Simulation summary

compound, space group, system, functional, result
CaAl2O4, P21/m, O 1s core level, HSE06, binding energy from the valence band top 527.09 eV
InSbS3, Pnma, 2p3/2 core orbital of sulfur, HSE06, binding energy from the valence band top 159.95 eV
orthorhombic LaScO3, Pnma, "O 1s core level, reference: IrO2, in space group 136", r2SCAN, binding energy from the valence band top 527.36 eV; binding energy shift -2.64 eV; initial state part of the shift -4.02 eV; screening part of the shift 1.39 eV
La2MoO6, I4_1/acd, "3d core orbital of molybdenum, reference: molybdenum, in space group 229", r2SCAN, binding energy from the valence band top 230.32 eV; binding energy shift 2.42 eV; initial state part of the shift 0.68 eV; screening part of the shift 1.74 eV
beta-stannous sulfide, Cmcm, 2p3/2 core orbital of sulfur, HSE06, binding energy from the valence band top 160.96 eV
Al5C3N, P6_3mc, "1s core orbital of nitrogen, reference: TiN, in space group 225", r2SCAN, binding energy from the valence band top 396.91 eV; binding energy shift -0.26 eV; initial state part of the shift -1.27 eV; screening part of the shift 1.01 eV
Zr3GeO8, I-42m, 3d5/2 core orbital of germanium, HSE06, binding energy from the valence band top 28.22 eV
SrSi2O5, Cmce, Si 2p3/2 core level, HSE06, binding energy from the valence band top 99.61 eV
YAl7N8, Cm, N 1s core level, HSE06, binding energy from the valence band top 393.88 eV
Y6MoO12, R-3, 1s core orbital of oxygen, HSE06, binding energy from the valence band top 526.16 eV
BaV6O11, Cmcm, 3d5/2 core orbital of barium, r2SCAN+U, binding energy from the valence band top 778.03 eV
γ-manganese monoselenide, -, 3d5/2 core orbital of selenium, HSE06, binding energy from the valence band top 52.25 eV
strontium zirconium trioxide, P4/mbm, "1s core orbital of oxygen, reference: IrO2, in space group 136", r2SCAN, binding energy from the valence band top 527.64 eV; binding energy shift -2.36 eV; initial state part of the shift -3.89 eV; screening part of the shift 1.54 eV
Sc6WO12, R-3, "4f core orbital of tungsten, reference: tungsten, in space group 229", r2SCAN, binding energy from the valence band top 33.09 eV; binding energy shift 1.69 eV; initial state part of the shift 0.32 eV; screening part of the shift 1.38 eV
Mg2VO3, P-3m1, 1s core orbital of oxygen, r2SCAN+U, binding energy from the valence band top 531.24 eV
monoclinic gallium sesquioxide, -, 2p3/2 core orbital of gallium, HSE06, binding energy from the valence band top 1111.87 eV
barium yttrium oxide, Pnma, "1s core orbital of oxygen, reference: IrO2, in space group 136", r2SCAN, binding energy from the valence band top 527.37 eV; binding energy shift -2.63 eV; initial state part of the shift -4.14 eV; screening part of the shift 1.51 eV
wurtzite-derived beryllium silicon nitride, -, 2p3/2 core orbital of silicon, HSE06, binding energy from the valence band top 98.48 eV
Li2SrGeS4, I-42m, "2p core orbital of sulfur, reference: 2H-TaS2, in space group 194", r2SCAN, binding energy from the valence band top 160.59 eV; binding energy shift -0.22 eV; initial state part of the shift -1.18 eV; screening part of the shift 0.96 eV
Sr2TmNbO6, Imm2, 3d5/2 core orbital of niobium, HSE06, binding energy from the valence band top 203.14 eV
Cu2MgO4, I4_1/a, 2p3/2 core orbital of magnesium, HSE06, binding energy from the valence band top 47.00 eV
3R beta-cuprous thiocyanate, -, "1s core orbital of carbon, reference: graphite, in space group 194", r2SCAN, binding energy from the valence band top 285.78 eV; binding energy shift 1.38 eV; initial state part of the shift 0.98 eV; screening part of the shift 0.39 eV
GeAsSe, Pnna, 3d5/2 core orbital of selenium, HSE06, binding energy from the valence band top 52.58 eV
monoclinic yttrium oxytungstate, -, 3d5/2 core orbital of yttrium, HSE06, binding energy from the valence band top 153.06 eV